Simulation summary

| Compound | Symmetry | Functional | Result |
|---|---|---|---|
| Rb2Pb3I8 | C2/m | r²SCAN+rVV10 | average QTAIM charge of Rb 0.84 e; average QTAIM charge of Pb 1.02 e; average QTAIM charge of I -0.59 e |
| LaRh3BAs | Cmcm | r²SCAN | average QTAIM charge of La 1.61 e; average QTAIM charge of Rh -0.49 e; average QTAIM charge of B 0.13 e; average QTAIM charge of As -0.28 e |
| La8Ag2Zn | C2/m | r²SCAN | average QTAIM charge of La 0.65 e; average QTAIM charge of Ag -1.77 e; average QTAIM charge of Zn -1.67 e |
| SnFe2Sb2 | C2/c | r²SCAN | average QTAIM charge of Fe 0.10 e; average QTAIM charge of Sn 0.17 e; average QTAIM charge of Sb -0.19 e |
| Hf2LiK3S6 | C2/m | r²SCAN | average QTAIM charge of K 0.80 e; average QTAIM charge of Li 0.91 e; average QTAIM charge of Hf 2.29 e; average QTAIM charge of S -1.32 e |
| Cs2KGa9 | I-4m2 | r²SCAN | average QTAIM charge of Cs 0.66 e; average QTAIM charge of K 0.77 e; average QTAIM charge of Ga -0.23 e |
| KMo3Te3 | P63/m | r²SCAN+rVV10 | average QTAIM charge of K 0.80 e; average QTAIM charge of Mo 0.48 e; average QTAIM charge of Te -0.74 e |
| Ga2SrSb2O7 | R32 | r²SCAN | average QTAIM charge of Sr 1.71 e; average QTAIM charge of Ga 1.93 e; average QTAIM charge of Sb 1.87 e; average QTAIM charge of O -1.33 e |